{"formula": "TaVO5", "sg": "P21/c, No. 14", "xc": "r2SCAN+U+rVV10", "total spin moment [μB/formula unit]": 0.00}
{"formula": "MgInAlO4", "sg": "Pnma", "xc": "r2SCAN", "total spin moment [μB/formula unit]": 0.00}
{"formula": "Ba3InCrO6", "sg": "R-3c, No. 167", "xc": "r2SCAN", "total spin moment [μB/formula unit]": 0.00}
{"formula": "antiperovskite Co3SnC", "xc": "PBEsol", "total spin moment [μB/formula unit]": 1.44}